DFT results

## β-Al2TiO5 [Cmcm]
DFT (r2SCAN) results
conventional cell volume (Z = 4): 324.2 Å³

## BaIr2Ni [R3m]
DFT-PBEsol results
unit-cell volume (hexagonal axes, 12 atoms): 264.3 Å³

## KLaRhH6 [Pmmm]
r2SCAN+rVV10 results
volume of the unit cell (Z = 1): 106.9 Å³

## Rh4Ni [I4/m]
DFT (LDA) results
unit-cell volume (Z = 2): 127.0 Å³
volume per atom: 12.70 Å³

## Pb3Cd2S5 [R-3m]
DFT-PBEsol results
cell volume V (hexagonal axes, Z = 3): 694.2 Å³

## HfTaNb2 [Fm-3m]
DFT (r2SCAN) results
unit cell volume: 301.9 Å³
number of formula units Z: 4

## GaBP2 [R3m]
PBE+D3 results
conventional cell volume (hexagonal axes): 190.8 Å³
number of formula units Z: 3

## Ti2WAl [P4/mmm]
DFT-PBEsol results
cell volume: 63.05 Å³
number of formula units Z: 1